Simulation summary

orthorhombic Y$_2$ScNiCu$_2$Al$_3$ (space group Amm2); r2SCAN; unit cell volume (Z = 2): 323.6 Å³
tetragonal Ti$_2$PbO$_2$ (space group I4/mmm); MACE-MPA-0 (machine-learned potential); unit cell volume (10 atoms): 144.0 Å³
hexagonal VMo$_3$N$_4$ (space group P$\bar{6}$m2); PET-OMat-S (machine-learned potential); conventional cell volume (Z = 1): 77.75 Å³
tetragonal InSb (space group P4/mmm); PET-OMAD-S (machine-learned potential); unit cell volume: 52.32 Å³; number of formula units Z: 1
BaZnGa (space group P-6m2); HISS; unit-cell volume (3 atoms): 88.71 Å³
Mo3Ir2Cu3 (space group Amm2); PBEsol; unit cell volume: 220.5 Å³; number of formula units Z: 2
tetragonal Cu$_2$S; PBEsol+U; cell volume V (Z = 4): 169.0 Å³
triclinic RbNp$_2$Cl$_8$ (space group P$\bar{1}$); r2SCAN+U; unit-cell volume (11 atoms): 292.6 Å³; volume per atom: 26.60 Å³
orthorhombic Y$_9$C (space group Cmcm); r2SCAN; unit cell volume (Z = 4): 1223 Å³
trigonal CsMnRuO$_6$ (space group P$\bar{3}$1m); PBEsol; cell volume (18 atoms): 286.9 Å³; volume per atom: 15.94 Å³
Cu2Ni4Si3S9 (space group Imm2); PBEsol; cell volume V: 583.2 Å³; number of formula units Z: 2
GeSi4 (space group Imma); PET-MAD-S 1.6 (machine-learned potential); volume of the conventional unit cell: 412.8 Å³; number of formula units Z: 4